Crystal & Space group & Theory & ΔH$_{f}$ [eV per atom] \\
\hline
CoNiIr$_{2}$ & I$\bar{4}$m2 & r²SCAN & 0.02 \\